DFT results

Q: What does r2SCAN give for Sc7In3N2 (space group Cmmm)?
A: The phonon cutoff frequency is 524 cm⁻¹, the mean vibrational frequency is 228 cm⁻¹, the Debye temperature ΘD based on the mean phonon frequency ⟨ω⟩ is 438 K, the widest gap in the phonon density of states is 62 cm⁻¹, the vibrational zero-point energy is 42.4 meV per atom and the constant-volume specific heat (Cv, 298 K) is 0.387 kJ/(kg K).

Q: What does r2SCAN+rVV10 give for the (101̄0) surface plane of Al3 N1 O3 (space group No. 166)?
A: The valence band maximum below the vacuum level is 6.31 eV.

Q: What does r2SCAN+rVV10 give for C₁₄H₁₄ClN (space group No. 2)?
A: The Cl NQCC (absolute value) is 68.2 MHz and the highest ν_NQR(Cl) is 34.3 MHz.

Q: What does r2SCAN give for Ba1 O8 P2 Si1 (space group No. 12)?
A: The r2SCAN band gap at 300 K is 5.34 eV.

Q: What does r2SCAN give for Ba3 O9 Ru2 (space group No. 167) (300 K)?
A: The 50% thermal conductivity accumulation frequency is 41 cm⁻¹ and the 90% thermal conductivity accumulation frequency is 128 cm⁻¹.

Q: What does r2SCAN shifted to the HSE06 gap give for Pb2Cu(BO3)2 (space group P21/c)?
A: The direct absorption edge (α = 1 μm⁻¹) is 3.81 eV, the calculated absorption onset energy minus bandgap is 0.23 eV, the direct absorption edge (α = 10 μm⁻¹) is 4.88 eV, the α_dir(589 nm) is 0.00 per μm and the photovoltaic efficiency limit of a 0.5 μm film from direct optical transitions is 0.3 %.

Q: What does r2SCAN give for the (103) surface plane of Ga1 Nb1 O6 Sr2 (space group No. 87)?
A: The surface energy is 1.31 J/m^2.

Q: What does HSE06 give for O substituting for N (site 1 of 6) in Sn2GeSi3N8 (space group Cm) (1 in 16)?
A: The calculated largest gap near EF is 2.261 eV and the calculated occupied-unoccupied gap is 0.000 eV.

Q: What does r2SCAN + spin-orbit coupling give for N2S3Cl2 (space group P21)?
A: The valence-band spin-splitting energy is 2 meV and the spin-orbit-induced spin splitting in the conduction band is 1 meV.

Task: estimate the HSE06 result for CuZnF4 (space group Cmmm).
Answer: largest absolute integrated magnetization in any Cu atomic sphere 0.84 μ_B

Q: What does MACE-MPA-0 (machine-learned potential) give for Be2 Hg1 O6 Zn3 (space group No. 156)?
A: The lowest optical-branch frequency at the BZ center (negative for an imaginary mode) is 16.76 cm⁻¹.

Q: What does HSE06 give for magnesium incorporated on the copper sublattice in Ag1 Al2 Cu1 O4 (space group No. 187)?
A: The transition level ε(1+/0) measured from the VBM is 2.22 eV and the transition level ε(1+/0) measured down from the CBM is 0.12 eV.

Q: What does r2SCAN with HSE06 band edges give for titanium incorporated on the niobium sublattice in Nb2 O14 S3 (space group No. 33) (Wyckoff site 4a, x = 0.12, y = 0.62, z = 0.05)?
A: The spectral width of the emission at T = 300 K (e⁻ capture, initial q = 0) is 0.96 eV.

Q: What does HSE06 give for a defect pair of carbon incorporated on the oxygen sublattice and copper in an interstitial position in low quartz (SiO₂) (remark: C_O–Cu_i(+3) may not be converged; the host may rearrange around C_O–Cu_i(+3))?
A: The total magnetic moment in charge state +3 is 0 μ_B.

Q: What does r2SCAN give for Co2 Pt1 Ti2 (space group No. 127)?
A: The λ_dip (reflectance) is 580 nm and the reflectance at the local minimum of the reflection spectrum is 53 %.

Q: What does HSE06 + spin-orbit coupling give for the junction between Ga₀.₇₅In₀.₂₅N and Al₀.₆₂₅In₀.₃₇₅N (substrate: ZnO(0001))?
A: The calculated energy gap of the first layer is 2.291 eV and the calculated energy gap of the second layer is 2.837 eV.

Q: What does HSE06 give for YCuSnS3 (space group Ama2)?
A: The calculated electronic band gap is 2.09 eV.

Task: estimate the r2SCAN result for B1 Co4 Nd1 (space group No. 191) (remark: 4f moments left out; the magnetic order is undecided).
Answer: total magnetic moment per atom 0.73 Bohr magnetons per atom
When it is measured, the saturation moment per atom is 0.967 μB.

Q: What does r2SCAN + spin-orbit coupling give for Cu2 S3 Si1 (space group No. 44) (remark: The undoped crystal's own electrons and holes change the coefficient by 10 μV/K or more up to 10¹⁹ per cm³ at 600 K and up to 10²⁰ at 900 K, and the second set's often at heavier doping and lower temperature too. Those values, of which some even have their sign reversed, hang on the gap, and on giving electrons and holes the same relaxation time. r2SCAN usually makes a gap too narrow. HSE06 gives these bands a gap of 1.14 eV)?
A: The Seebeck coefficient Sa of the undoped material at 300 K is -285 μV K⁻¹, the Seebeck coefficient Sa of the undoped material at 600 K is -188 μV K⁻¹, the Seebeck coefficient Sa of the undoped material at 900 K is -178 μV K⁻¹, the undoped b-axis Seebeck coefficient at 300 K is -727 μV K⁻¹, the undoped b-axis Seebeck coefficient at 600 K is -391 μV K⁻¹ and the undoped b-axis Seebeck coefficient at 900 K is -252 μV K⁻¹.

Task: estimate the r2SCAN result for Ga1 Ni1 Ti2 (space group No. 123).
Answer: average QTAIM atomic volume of Ti 11.0 Å3, average QTAIM atomic volume of Ni 16.6 Å3 and average QTAIM atomic volume of Ga 19.1 Å3

Q: What does r2SCAN with HSE06 band edges give for Na vacancy in Na6CdCl8 (space group Fm-3m) (remark: further charges may be stable)?
A: The 0–0 transition energy for electron capture starting from charge state 0 is 3.91 eV, the relaxation energy for electron capture in charge state 0 is 2.04 eV, the mean phonon energy ħω for electron capture at q = 0 is 25 meV, the S (Huang–Rhys, lower bound) for e⁻ capture at q = 0 is 82.1, the classical activation energy for non-radiative electron capture by a centre of charge 0 is 0.43 eV and the emission maximum assuming radiative electron capture by a center of charge 0 is 1.87 eV.

Task: estimate the r2SCAN result for Al1 O2 Rh1 (space group No. 194).
Answer: bare intraband plasma frequency ħω_p 5.87 eV, smallest eigenvalue of the unscreened plasma frequency tensor 1.08 eV, energy of the lowest plasmon mode 5.39 eV, localised surface plasmon Q factor (−ε1/ε2) for 633 nm light 1.6 and αs (opaque sample) 40 %

Task: estimate the HSE06 result for the (100) surface plane of Ir1 Mg2 Si2 (space group No. 127) (15.5-Å-thick slab).
Answer: electron work function 4.11 eV

Q: What does r2SCAN give for Ba2 O6 V1 Y1 (space group No. 225)?
A: The dNN(V–O) is 1.89 Å, the dNN(Y–O) is 2.24 Å and the dNN(Ba–O) is 2.92 Å.